beta-Li₃Sb / PBEsol (remark: without LO-TO splitting) / ω_max(Γ) 344 1/cm
BaMn₂S₃ in Cmcm / r2SCAN / volumetric mass density 4.00 g/cm³ / decomposition energy (negative if stable) 49 meV/atom / E_coh 4.42 eV atom⁻¹